DFT-r2SCAN gives Ti3SiO8 [P3m1] a unit cell volume of 267.9 Å³, a number of atoms in the cell of 12 and a volume per atom of 22.33 Å³.

RPBE gives Li2WO6Te [#14] a unit cell volume of 540.4 Å³, a number of atoms in the cell of 40 and a volume per atom of 13.51 Å³.

PET-OMAD-S (machine-learned potential) predicts that TiRhGa [P63/mmc] has a unit cell volume of 85.56 Å³ and a number of atoms in the cell of 6.

DFT-r2SCAN gives CaAsP2 [#2] a unit cell volume (Z = 2) of 170.3 Å³.